DFT results

tetragonal ZrCuSiAs [P4/nmm] | r²SCAN | volume of the conventional unit cell 129.1 Å³ | number of formula units Z 2
monoclinic Al5P3As2 [C2] | AM05 | volume of the conventional unit cell 429.2 Å³ | number of formula units Z 2
rhombohedral Zr2CN [R-3m] | GGA-PBEsol | volume of the conventional unit cell (hexagonal axes, Z = 3) 147.4 Å³ | volume per atom 12.28 Å³
tetragonal LaRuIrP2 [I-4m2] | HSE | volume of the conventional unit cell (Z = 2) 176.7 Å³